Simulation summary

formula & space group & theory & remark & Pugh's ratio B/G & speed of longitudinal sound waves [km/s] & shear wave velocity [km/s] & average elastic wave velocity v$_m$ [km/s] & T$_{Debye}$ [K] & minimum lattice contribution to the thermal conductivity [W/m·K] \\
\hline
Ti2RuS4 & C2/m & r2SCAN meta-GGA & metallic, and in good metals electrons carry most of the heat & 1.76 & 6.63 & 3.77 & 4.19 & 492 & 1.2 \\